First-principles data

crystal & symmetry & functional & result \\
\hline
SnAsN & P21/c & r²SCAN+rVV10 & computed band gap with spin-orbit coupling 0.00 eV \\
orthorhombic As$_2$S$_3$ (201) & Pnma, orthorhombic & r²SCAN+rVV10 & surface energy 0.25 J/m² \\